Computed values

DFT (r2SCAN) gives Y3RuIr2In2Sn (space group Amm2) an energy above hull of 19 meV/atom, a cohesive energy of 5.28 eV/atom, a states at Fermi level of 0.67 per eV per atom, an unenhanced Sommerfeld coefficient of 14.22 mJ/(mol K²), a density of 9.60 g/cm³ and a formation energy with spin-orbit coupling of -0.716 eV/atom. DFT (r2SCAN) gives orthorhombic LiSr₂Ge₃ (space group Pnnm) an energy above hull of 0.0 meV/atom, a cohesive energy of 3.45 eV/atom, a states at Fermi level of 0.18 per eV per atom, an unenhanced Sommerfeld coefficient of 2.58 mJ/(mol K²) and a density of 4.38 g/cm³.